First-principles data

Formula; Method; Unit cell volume [Å³]; Number of atoms in the cell
rock-salt KH; AM05; 184.9; 8